Calculated properties

| Formula | Symmetry | Method | Mean atoms-in-molecules (AIM) charge on Cu [e] | Mean atoms-in-molecules (AIM) charge on Ga [e] | Mean atoms-in-molecules (AIM) charge on Te [e] | Mean atoms-in-molecules (AIM) charge on S [e] |
|---|---|---|---|---|---|---|
| GaCu₂Te₂S | Cc | r²SCAN | 0.38 | 0.83 | -0.37 | -0.84 |